Calculated properties

Calculations on orthorhombic Co3 Ge2 Pd2 Si3 [Cmmm, #65] with GGA-PBEsol yield a unit cell volume of 264.2 Å³, a number of atoms in the cell of 20 and a volume per atom of 13.21 Å³.

Calculations on hexagonal Mo1 N2 W1 [P6̄m2, #187] with GGA-PBEsol yield a cell volume V (4 atoms) of 40.00 Å³.

Calculations on rhombohedral Al3 Pt1 [R3̄m, #166] with HSE12s yield a cell volume V (hexagonal axes) of 188.0 Å³, a number of formula units Z of 3 and a volume per atom of 15.67 Å³.

Calculations on orthorhombic As1 Ga2 P1 [Pmn2₁, #31] with GGA-PBE yield a cell volume V of 177.8 Å³ and a number of atoms in the cell of 8.